Q: What does DFT (r2SCAN) give for ThCr2Si2-type BaRh2As2?
A: The imaginary dielectric function ε2 (interband only) at 3 eV is 11 and the imaginary dielectric function ε2 (interband only) at 5 eV is 7.1.

Task: estimate the r2SCAN+SOC result for electrons in Ca2LaTaN4 [Pmn21].
Answer: Seebeck coefficient S at T = 300 K and doping concentration 1e+18 cm⁻³ -522 uV/K, Seebeck coefficient S at T = 300 K and doping concentration 1e+19 cm⁻³ -325 uV/K, Seebeck coefficient S at T = 300 K and doping concentration 1e+20 cm⁻³ -144 uV/K and Seebeck coefficient S at T = 300 K and doping concentration 1e+21 cm⁻³ -44 uV/K

Task: estimate the hybrid DFT (HSE06) result for Zr3PdPtNiAl3 [P-6] (remark: doubtful: it includes the strain energy of another functional's geometry).
Answer: heat of formation -0.9 eV per atom

Task: estimate the DFT (r2SCAN) result for Ba2RhO4 [I4_1/acd] (remark: may be too low, without LO-TO splitting).
Answer: frequency of the highest phonon mode 610 cm-1